Co₂CuNi₂Ru₂ (Pm, #6); SevenNet-0 (machine-learned potential); cell volume V (14 atoms) 167.0 Å³
RhSr₂ (Fm-3m, #225); r2SCAN; cell volume V (Z = 4) 387.0 Å³; volume per atom 32.25 Å³
MoRu₂W (P4/mmm, #123); LDA; cell volume V 56.51 Å³; number of formula units Z 1
N₄₀PdTi₃₉ (I4, #79); r2SCAN; cell volume V 1536 Å³; number of atoms in the cell 160
CdHgTe2 (P-4m2); RPBE; cell volume V 153.3 Å³; number of atoms in the cell 4
niobium monoselenide (NbSe) (Pmc2₁, #26); r2SCAN+rVV10; cell volume V 236.3 Å³; number of formula units Z 6
Ge₂PtZr (P4/nmm, #129); SCAN; cell volume V (Z = 2) 135.4 Å³; volume per atom 16.92 Å³
FrInO₈S₂ (C2/m, #12); r2SCAN; cell volume V (24 atoms) 401.3 Å³
potassium hexabromoselenate (K₂SeBr₆) (Fm-3m, #225); PET-OMat-S (machine-learned potential); cell volume V 1228 Å³; number of atoms in the cell 36
cubic perovskite cesium cadmium fluoride (Pm-3m, #221); PET-MAD-S 1.6+D3(BJ) (machine-learned potential); cell volume V 88.50 Å³; number of formula units Z 1; volume per atom 17.70 Å³
MnPdSb₆ (C2/m, #12); r2SCAN; cell volume V 860.2 Å³; number of atoms in the cell 32
Ba₂BiLaO₆ (C2/m, #12); PBEsol+D3; cell volume V 336.2 Å³; number of atoms in the cell 20
RbKLiP (P21/m); r2SCAN; cell volume V (Z = 2) 239.5 Å³
gallium(III) sulfide (Ga₂S₃) (Imm2, #44); r2SCAN; cell volume V 219.3 Å³; number of formula units Z 2
C₄NbW₃ (P-6m2, #187); PBEsol; cell volume V 84.16 Å³; number of atoms in the cell 8
CCu₂NV₄ (P-3m1, #164); HSE06; cell volume V (Z = 1) 89.32 Å³
H₃O₆RbSe₂ (P2₁2₁2₁, #19); PBE; cell volume V (Z = 4) 732.5 Å³
Cu3Al5 (Pmmm); MS-PBEl; cell volume V 113.2 Å³; number of formula units Z 1
La3FeO5 (Cm); r2SCAN+U; cell volume V 315.9 Å³; number of atoms in the cell 18; volume per atom 17.55 Å³
CuNd₅Te₄ (I4/m, #87); r2SCAN+rVV10; cell volume V (20 atoms) 611.2 Å³
BaV2Sb2 (P-1); r2SCAN; cell volume V 2168 Å³; number of formula units Z 16
C₅Mo₂Si₃ (R3m, #160); PET-OMat-S (machine-learned potential); cell volume V (hexagonal axes) 340.6 Å³; number of atoms in the cell 30
Co₂Ni₄Pt (Imm2, #44); r2SCAN; cell volume V (14 atoms) 159.9 Å³
As₆MoNb₂ (C222, #21); mBEEF; cell volume V (Z = 2) 295.1 Å³
BaInSn (P-6m2); r2SCAN; cell volume V 212.0 Å³; number of formula units Z 2
Cd₂HgSe₃ (Imm2, #44); vdW-DF; cell volume V 373.5 Å³; number of formula units Z 2
rocksalt scandium nitride (Fm-3m, #225); PBEsol; cell volume V 89.46 Å³; number of formula units Z 4
HfNb4C3NH (Cm); r2SCAN; cell volume V 223.6 Å³; number of formula units Z 2
zincblende indium phosphide (F-43m, #216); PBE+D3(BJ); cell volume V (8 atoms) 203.8 Å³; volume per atom 25.48 Å³
Ga₄SSe₂Te (P3m1, #156); PBE+D3(BJ); cell volume V 398.6 Å³; number of formula units Z 2
IrPdSi₂ (P4/mmm, #123); PBE; cell volume V 55.67 Å³; number of atoms in the cell 4
AlInSb₂ (R3m, #160); PBE; cell volume V (hexagonal axes, 12 atoms) 398.1 Å³